Cl8 Ge2 Pu1 Rb1 (P-1) by r2SCAN+rVV10 shifted to the HSE06 gap => refractive index at long wavelengths 1.77, electronic permittivity 3.12, refractive index at 589 nm 1.80, birefringence at long wavelengths 0.091, birefringence at 589 nm 0.103, Abbe number 34
K4NpO2(SO4)2Cl (P2/c) by r2SCAN shifted to the HSE06 gap => refractive index at long wavelengths 1.56, electronic permittivity 2.43, refractive index at 589 nm 1.57, birefringence at long wavelengths 0.092, birefringence at 589 nm 0.095, Abbe number 74
GaNb2F11 (gallium niobium fluoride) (Ibam) by r2SCAN shifted to the HSE06 gap => refractive index at long wavelengths 1.63, electronic permittivity 2.67, refractive index at 589 nm 1.67, birefringence at long wavelengths 0.064, birefringence at 589 nm 0.077, Abbe number 23
Ba5 Bi2 O1 Se1 (P4/mmm) by r2SCAN+rVV10 shifted to the HSE06 gap => refractive index at long wavelengths 2.82, electronic permittivity 7.94, refractive index at 589 nm 3.33, birefringence at long wavelengths 0.032, birefringence at 589 nm 0.372, onset of direct absorption at 1 per μm 1.05 eV
RbCrP2Se4S3 (C2) by r2SCAN+rVV10 shifted to the HSE06 gap => refractive index at long wavelengths 2.42, electronic permittivity 5.85, refractive index at 589 nm 2.62, birefringence at long wavelengths 0.165, birefringence at 589 nm 0.238, onset of direct absorption at 1 per μm 2.70 eV
CsPaN2 (cesium protactinium nitride) (R-3m) by r2SCAN shifted to the HSE06 gap + SOC => refractive index at long wavelengths 2.45, electronic permittivity 5.98, refractive index at 589 nm 2.61, birefringence at long wavelengths 0.239, birefringence at 589 nm 0.285, onset of direct absorption at 1 per μm 2.74 eV
Na2YScTe4 (sodium yttrium scandium telluride) (P2/m) by r2SCAN+rVV10 shifted to the HSE06 gap => refractive index at long wavelengths 2.69, electronic permittivity 7.25, refractive index at 589 nm 3.18, birefringence at long wavelengths 0.219, birefringence at 589 nm 0.518, onset of direct absorption at 1 per μm 2.26 eV
Li8NbO6 (lithium niobium oxide) (P-1) by r2SCAN shifted to the HSE06 gap => refractive index at long wavelengths 1.83, electronic permittivity 3.34, refractive index at 589 nm 1.91, birefringence at long wavelengths 0.038, birefringence at 589 nm 0.097, onset of direct absorption at 1 per μm 2.22 eV
C8H12BClN4Se2Zn (P-1) by r2SCAN+rVV10 shifted to the HSE06 gap => refractive index at long wavelengths 1.86, electronic permittivity 3.47, refractive index at 589 nm 1.91, birefringence at long wavelengths 0.255, birefringence at 589 nm 0.295, Abbe number 23
RbTmSnBr6 (P312) by r2SCAN+rVV10 shifted to the HSE06 gap => refractive index at long wavelengths 1.90, electronic permittivity 3.61, refractive index at 589 nm 1.97, birefringence at long wavelengths 0.060, birefringence at 589 nm 0.075, Abbe number 17
K2NaIrBr6 (R-3) by r2SCAN+rVV10 shifted to the HSE06 gap => refractive index at long wavelengths 1.92, electronic permittivity 3.70, refractive index at 589 nm 2.00, birefringence at long wavelengths 0.003, birefringence at 589 nm 0.008, Abbe number 15
SrAg2HgBr6 (strontium silver mercury bromide) (R3) by r2SCAN+rVV10 shifted to the HSE06 gap => refractive index at long wavelengths 2.06, electronic permittivity 4.26, refractive index at 589 nm 2.18, birefringence at long wavelengths 0.007, birefringence at 589 nm 0.014, onset of direct absorption at 1 per μm 2.61 eV
BiZn2VO6 (bismuth zinc vanadium oxide) (P-1) by r2SCAN shifted to the HSE06 gap => refractive index at long wavelengths 2.13, electronic permittivity 4.55, refractive index at 589 nm 2.20, birefringence at long wavelengths 0.054, birefringence at 589 nm 0.058, Abbe number 22
orthorhombic Y2TiO5 by r2SCAN shifted to the HSE06 gap => refractive index at long wavelengths 1.97, electronic permittivity 3.86, refractive index at 589 nm 2.00, birefringence at long wavelengths 0.015, birefringence at 589 nm 0.016, Abbe number 38
BiMnGaO5 (bismuth manganese gallium oxide) (Pbam) by r2SCAN+U shifted to the HSE06 gap => refractive index at long wavelengths 2.40, electronic permittivity 5.76, refractive index at 589 nm 2.54, birefringence at long wavelengths 0.090, birefringence at 589 nm 0.116, onset of direct absorption at 1 per μm 2.72 eV
KNpO3 (potassium neptunium oxide) (Pnma) by r2SCAN shifted to the HSE06 gap => refractive index at long wavelengths 2.12, electronic permittivity 4.50, refractive index at 589 nm 2.26, birefringence at long wavelengths 0.050, birefringence at 589 nm 0.078, onset of direct absorption at 1 per μm 2.76 eV
O9 P3 Sb1 (Cc) by r2SCAN shifted to the HSE06 gap => refractive index at long wavelengths 1.64, electronic permittivity 2.70, refractive index at 589 nm 1.66, birefringence at long wavelengths 0.037, birefringence at 589 nm 0.040, Abbe number 46
LuOI (lutetium oxyiodide) (P4/nmm) by r2SCAN+rVV10 shifted to the HSE06 gap => refractive index at long wavelengths 2.17, electronic permittivity 4.71, refractive index at 589 nm 2.23, birefringence at long wavelengths 0.133, birefringence at 589 nm 0.151, Abbe number 27
Br2 F4 Rb2 Sn1 (I4/mmm) by r2SCAN+rVV10 shifted to the HSE06 gap => refractive index at long wavelengths 1.62, electronic permittivity 2.63, refractive index at 589 nm 1.64, birefringence at long wavelengths 0.115, birefringence at 589 nm 0.130, Abbe number 43
RbLiO (rubidium lithium oxide) (Pnma) by r2SCAN shifted to the HSE06 gap => refractive index at long wavelengths 1.69, electronic permittivity 2.86, refractive index at 589 nm 1.73, birefringence at long wavelengths 0.103, birefringence at 589 nm 0.117, Abbe number 27
SrCeInCl6 (strontium cerium indium chloride) (P-31c) by r2SCAN+U shifted to the HSE06 gap => refractive index at long wavelengths 1.65, electronic permittivity 2.72, refractive index at 589 nm 1.67, birefringence at long wavelengths 0.024, birefringence at 589 nm 0.025, Abbe number 42
Li3YBi2S6 (C2/m) by r2SCAN shifted to the HSE06 gap + SOC => refractive index at long wavelengths 2.90, electronic permittivity 8.38, refractive index at 589 nm 3.40, birefringence at long wavelengths 0.176, birefringence at 589 nm 0.341, onset of direct absorption at 1 per μm 2.30 eV
C12H12CuN10O2 (P21/c) by r2SCAN+rVV10 shifted to the HSE06 gap => refractive index at long wavelengths 1.73, electronic permittivity 3.01, refractive index at 589 nm 1.76, birefringence at long wavelengths 0.418, birefringence at 589 nm 0.449, Abbe number 36
Rb2PdAuO4 (Amm2) by r2SCAN shifted to the HSE06 gap => refractive index at long wavelengths 2.61, electronic permittivity 6.84, birefringence at long wavelengths 2.090, birefringence at 589 nm 2.152, onset of direct absorption at 1 per μm 1.35 eV